Simulation summary

| Formula | Space group | Method | Result |
|---|---|---|---|
| MoSi2C3 | P3m1, #156 | vdW-DF | volume of the unit cell (6 atoms) 70.36 Å³ |
| KAgNi2F6 | Pmn21 | r²SCAN+U | volume of the unit cell 251.0 Å³; number of atoms in the cell 20; volume per atom 12.55 Å³ |
| ditantalum pentoxide | Cm, #8 | r²SCAN | volume of the unit cell (Z = 6) 539.9 Å³ |
| tetragonal rutile vanadium(IV) oxide | - | GGA-PBE | volume of the unit cell 59.84 Å³; number of formula units Z 2 |
| GaHfSbO6 | P-31c, #163 | r²SCAN+rVV10 | volume of the unit cell 228.1 Å³; number of formula units Z 2 |
| CsKTl2Se4 | I422, #97 | WC | volume of the unit cell 495.6 Å³; number of atoms in the cell 16 |
| PdAgSn6 | P-1 | GGA-PBEsol | volume of the unit cell (Z = 1) 191.1 Å³; volume per atom 23.89 Å³ |
| sodium germyl | R3m, #160 | HSE06 | volume of the unit cell (hexagonal axes, Z = 3) 258.4 Å³; volume per atom 17.23 Å³ |
| ScInGaN3 | Cm, #8 | GGA-PBEsol | volume of the unit cell (24 atoms) 272.9 Å³ |
| Li4Ba3Sb4 | Immm, #71 | r²SCAN+rVV10 | volume of the unit cell 628.5 Å³; number of atoms in the cell 22 |
| Y2AlInN4 | Pmm2 | r²SCAN | volume of the unit cell 101.4 Å³; number of formula units Z 1; volume per atom 12.68 Å³ |
| MgTi2Sn | P4/mmm | optB86b-vdW | volume of the unit cell (4 atoms) 73.97 Å³ |
| CaGe3S4 | Pm, #6 | r²SCAN+rVV10 | volume of the unit cell 165.2 Å³; number of formula units Z 1 |
| sodium monouranate | Pbam, #55 | GGA-PBEsol | volume of the unit cell 193.8 Å³; number of atoms in the cell 14; volume per atom 13.84 Å³ |
| Sc2SnSe | Cmcm, #63 | GGA-PBEsol | volume of the unit cell (Z = 4) 343.0 Å³; volume per atom 21.44 Å³ |
| Pb2MgS3 | P-3m1, #164 | HSE06 | volume of the unit cell (Z = 1) 141.0 Å³; volume per atom 23.50 Å³ |
| Tb3BiO6 | R3, #146 | r²SCAN | volume of the unit cell (hexagonal axes) 456.0 Å³; number of formula units Z 3 |
| D022 tantalum trialuminide | - | EAM (force field) | volume of the unit cell 134.7 Å³; number of formula units Z 2 |
| NaPr2OsO6 | P21/c, #14 | r²SCAN | volume of the unit cell (Z = 2) 264.6 Å³ |
| MgCdIn4Te8 | F-43m | r²SCAN | volume of the unit cell 1865 Å³; number of atoms in the cell 56 |
| CaBe(CO3)2 | P-421m | r²SCAN | volume of the unit cell (Z = 2) 265.2 Å³ |
| In4Se3S | P3m1, #156 | rev-vdW-DF2 | volume of the unit cell (8 atoms) 233.9 Å³; volume per atom 29.23 Å³ |
| Y2MgRh2 | Immm, #71 | r²SCAN | volume of the unit cell (10 atoms) 208.1 Å³ |
| Ba2Sr2P2Te | R-3m | r²SCAN+rVV10 | volume of the unit cell (hexagonal axes) 769.0 Å³; number of formula units Z 3 |
| InAl2BP4 | Cm, #8 | GGA-PBEsol | volume of the unit cell 306.1 Å³; number of formula units Z 2; volume per atom 19.13 Å³ |
| beta-LiAl | Fd-3m | PET-OMat-S (machine-learned potential) | volume of the unit cell 254.6 Å³; number of atoms in the cell 16; volume per atom 15.92 Å³ |
| MoRu3RhAl3 | Amm2, #38 | OFR2 | volume of the unit cell 216.9 Å³; number of formula units Z 2 |
| AuAlSe2 | Pccm | r²SCAN+D3(BJ) | volume of the unit cell 202.9 Å³; number of atoms in the cell 8 |
| USOCl2 | R3m, #160 | HSE06+D3(BJ) | volume of the unit cell (hexagonal axes) 347.7 Å³; number of atoms in the cell 15; volume per atom 23.18 Å³ |
| KBa4O5 | I4/m | r²SCAN+rVV10 | volume of the unit cell (Z = 2) 409.0 Å³ |
| NbSeTe | P-6m2 | PBE+D3(BJ) | volume of the unit cell (Z = 2) 138.9 Å³ |
| NbRhCoAg | Pmmm, #47 | PET-MAD-S 1.6 (machine-learned potential) | volume of the unit cell 57.52 Å³; number of formula units Z 1 |